DFT results

| Crystal | Symmetry | System | Functional | Result |
|---|---|---|---|---|
| Rb5I3Br2 | C2/m | - | r2SCAN+rVV10 | Bader volume averaged over Rb sites 30.4 Å^3; Bader volume averaged over I sites 62.9 Å^3; Bader volume averaged over Br sites 50.7 Å^3 |
| SrSnGeO5 | C2/c | at 300 K | r²SCAN | lattice thermal conductivity along the a axis within a single 100 nm grain 3.1 W/(m·K); lattice contribution to the thermal conductivity along b within one grain of size 100 nm 3.0 W/(m·K); κ_L ∥ c (within one 100 nm grain) 2.7 W/(m·K) |